First-principles data

Ni3W in Pm-3m; MACE-MPA-0 (machine-learned potential); lowest zone-center optical phonon frequency (negative if imaginary) 120.4 cm^-1
Bi3CdN in Pm-3m; optB88-vdW; lowest zone-center optical phonon frequency (negative if imaginary) -144.9 cm^-1
AlCu2Pd in P4/mmm; EAM (force field) (remark: doubtful: it relaxed to a cell whose proportions differ from the given one's by over 8%); lowest zone-center optical phonon frequency (negative if imaginary) 119.1 cm^-1
F3HNa4 in Pm-3m; GGA-PBEsol; lowest zone-center optical phonon frequency (negative if imaginary) 138.7 cm^-1; average electronic part of the relative permittivity 2.137; n∞ (orientational average) 1.462; signed birefringence (nε − nω) 0.000
Ba4C2CuLiO10 in I-42m, uniaxial ε_[100] = +1.5%, ε⊥ = 0; PET-OMAD-S+D3(BJ) (machine-learned potential); lowest zone-center optical phonon frequency (negative if imaginary) 68.46 cm^-1
CuSn4 in Ccce, uniaxial strain ε = +2% along [010]; PET-MAD-S 1.6 (machine-learned potential) (remark: doubtful); lowest zone-center optical phonon frequency (negative if imaginary) 32.25 cm^-1
SSe7Zr4 in P3m1; r2SCAN+D3(BJ); lowest zone-center optical phonon frequency (negative if imaginary) 17.33 cm^-1
Mo3N4W in Cmm2; PET-OMat-S (machine-learned potential); lowest zone-center optical phonon frequency (negative if imaginary) 135.1 cm^-1
BCdPt2 in P-3m1; HSE06 hybrid DFT; lowest zone-center optical phonon frequency (negative if imaginary) 66.54 cm^-1
wurtzite BeO in P63mc, +1% uniaxial strain along [1-100]; SG4; lowest zone-center optical phonon frequency (negative if imaginary) 321.8 cm^-1; average electronic part of the relative permittivity 3.141; n∞ (orientational average) 1.772; vs lab value: unstrained BeO (P63mc): electronic permittivity 2.9 (square of refractive index), refractive index 1.724 (at 589 nm)
CaBeSbH in P3m1; AM05; lowest zone-center optical phonon frequency (negative if imaginary) 156.5 cm^-1; average electronic part of the relative permittivity 10.73; n∞ (orientational average) 3.275; signed birefringence (nε − nω) -0.323
Pb2CuO4 in I4/mmm; GGA-PBEsol; lowest zone-center optical phonon frequency (negative if imaginary) -55.16 cm^-1
W2SnS3Se3 in Cm, +1.6% biaxial strain in the (001) plane, other dimensions held; rVV10; lowest zone-center optical phonon frequency (negative if imaginary) 34.42 cm^-1
AsGa2InN2 in P3m1; HSE06 hybrid DFT; lowest zone-center optical phonon frequency (negative if imaginary) 61.70 cm^-1
orthorhombic perovskite KNbO3, [001]–[100] shear strain: +1.12%; GGA-PBEsol; lowest zone-center optical phonon frequency (negative if imaginary) 111.6 cm^-1; average electronic part of the relative permittivity 5.512; n∞ (orientational average) 2.348; vs lab value: unstrained KNbO3 (Amm2): electronic permittivity 4.69, refractive index 2.33 (at 633 nm)
BeHSbSr in P3m1; DFT-LDA; lowest zone-center optical phonon frequency (negative if imaginary) 130.8 cm^-1; average electronic part of the relative permittivity 9.960; n∞ (orientational average) 3.156; signed birefringence (nε − nω) -0.291